| Compound | Symmetry | Case | Theory | Remark | Result | measured |
|---|---|---|---|---|---|---|
| cubic MnCoRuGe | F4̄3m | - | r²SCAN | - | mean Bader charge (Mn) 0.71 e; mean Bader charge (Co) -0.03 e; mean Bader charge (Ru) -0.74 e; mean Bader charge (Ge) 0.06 e | - |
| trigonal Cs₃Na₂LaF₉ | P3̄m1 | - | r²SCAN | - | electrons per atom (filled shells, Cs 5p) 5.9; band centre from the Fermi level (filled shells, Cs 5p) -4.59 eV; electrons per atom (filled shells, La 5d) 1.0; band centre from the Fermi level (filled shells, La 5d) -1.52 eV; electrons per atom (filled shells, La 4f) 0.2; band centre from the Fermi level (filled shells, La 4f) -0.66 eV | - |
| 6H-PbI2 | P3m1 | - | r2SCAN with spin–orbit coupling | - | valence spin splitting 0.00 meV; conduction spin splitting 0.00 meV; conduction spin splitting coefficient α 0.05 eV Å | - |
| MnRh4 | I4/m | - | PET-OMat-S (machine-learned potential) | not the ground state | lowest optical phonon at the zone centre (negative if imaginary) 150.8 cm⁻¹ | - |
| trigonal Ba₃MnTi₂O₉ | P3̄m1 | - | r2SCAN+U | - | quadrupole coupling size (Ti) 0.237 MHz; highest NQR line (Ti) 0.051 MHz | - |
| triclinic Lu₃Y₅O₁₂ | P1 | - | r²SCAN | - | electronic permittivity 3.79; ionic permittivity 9.00; refractive index 1.95; birefringence 0.002; reflectance below the gap 0.103; electronic polarisability 33.4 Å³ per formula unit | - |
| orthorhombic PtIrO₄ | Cmmm | - | r²SCAN | - | states at the Fermi level 0.32 per eV per atom | - |
| tetragonal Ba₂Mg₃InGe₄ | P4̄m2 | - | r²SCAN | - | nearest neighbours (Mg–Ge) 2.72 Å; nearest neighbours (In–Ge) 2.83 Å; nearest neighbours (Ba–Ge) 3.56 Å | - |
| monoclinic LaMg₃In₂ | C2/m | - | r²SCAN | metallic, and in good metals electrons carry most of the heat | bulk over shear modulus 1.73; longitudinal sound speed 4.14 km/s; transverse sound speed 2.36 km/s; mean sound speed 2.63 km/s; Debye temperature 265 K; minimum lattice thermal conductivity 0.57 W/(m K) | - |
| triclinic ordered Cs₀.₇₅Rb₀.₂₅HSe | P1 | - | GGA-PBEsol | - | mean distance from Rb to its 10 nearest neighbours 3.527 Å | - |
| tetragonal Y₂Rh₅ZnGa₂ | P4/mbm | - | r²SCAN | - | colour CIELAB (L*) 79; colour CIELAB (a*) -1; colour CIELAB (b*) 10; colour CIELAB (C*) 10 | - |
| Sr3SSe2 | P-3m1 | - | HISS | - | bulk modulus 48 GPa | - |
| orthorhombic silver selenate | Fddd | - | r²SCAN | - | field gradient Vzz (Ag) -7.03 ×10²¹ V/m²; field gradient's asymmetry (Ag) 0.22; field gradient Vzz (Se) -0.196 ×10²¹ V/m²; field gradient's asymmetry (Se) 0.54; field gradient Vzz (O) 17.0 ×10²¹ V/m²; field gradient's asymmetry (O) 0.20 | - |
| Cs2Rb3AgCl6 | C2/m | - | r2SCAN+rVV10 | - | field gradient Vzz (Cs) -4.37 ×10²¹ V/m²; field gradient's asymmetry (Cs) 0.38; quadrupole coupling size (Cs) 0.362 MHz; highest NQR line (Cs) 0.076 MHz; field gradient Vzz (Ag) -12.1 ×10²¹ V/m²; field gradient's asymmetry (Ag) 0.15 | - |
| cubic lanthanum hexaboride | Pm3̄m | - | PBE+D3 | - | isotropic shear modulus 137 GPa; isotropic Young's modulus 329 GPa; isotropic Poisson's ratio 0.198; elastic constant C11 492 GPa; elastic constant C12 25.8 GPa; elastic constant C13 25.8 GPa | Young's modulus 400 GPa, Poisson's ratio 0.2, C11 474 GPa (single crystal, 200 K, ultrasonic), C12 18 GPa (single crystal, 200 K, ultrasonic) |
| B2 ScIr | - | - | r²SCAN | - | density 11.88 g/cm³; energy above competing phases -122 meV/atom; cohesive energy 6.70 eV/atom; states at Fermi level 0.19 per eV per atom | - |
| Fm-3m BaO(100) on Pa-3 FeS2(100) | - | - | r2SCAN+rVV10 with HSE06 band edges | - | valence offset (film less substrate) 1.48 eV; conduction offset (film less substrate) 2.47 eV | - |
| thortveitite-type cobalt pyroarsenate | - | - | r2SCAN+U | - | energy above hull 22 meV/atom; density 4.80 g/cm³ | - |
| GdMg3 | Fm-3m | (110) surface, ending in GdMg3 over GdMg3 | r²SCAN | - | work function 3.7 eV | - |
| As₃₀Te₂₆Ge₂₄S₂₀ glass | - | - | r2SCAN+rVV10 | a learned potential made the glass | mean Born charge (As) 0.34 e; mean Born charge (Ge) 2.20 e; mean Born charge (S) -1.95 e; mean Born charge (Te) -0.95 e | - |
| triclinic C₁₈H₂₀N₄NiO₆ (1̄11) | P1̄ | top layer 2 H, then 2 H and HO | r2SCAN+rVV10 | - | tensile surface stress averaged over directions 0.1 N/m | - |
| tetragonal La₂ScRh₃As₄ | P4̄m2 | - | r²SCAN | - | resistivity times mean free path along worst axis 57.6 ×10⁻¹⁶ Ω m² | - |
| orthorhombic indium vanadate | Pnc2 | - | r²SCAN | - | vibrational free energy (50 K) 72 meV/atom; vibrational free energy (100 K) 71 meV/atom; vibrational free energy (200 K) 62 meV/atom; vibrational free energy (298 K) 47 meV/atom; vibrational free energy (600 K) -35 meV/atom; vibrational free energy (1000 K) -197 meV/atom | - |
| CoPdTeO6 | P-31c | - | r2SCAN+U | - | gap slope with pressure -4.5 meV/GPa; theoretical gap slope with log volume 0.62 eV; theoretical least direct gap slope with log volume 0.34 eV; log moment slope with log volume 0.02; hydrostatic bulk modulus 137 GPa | - |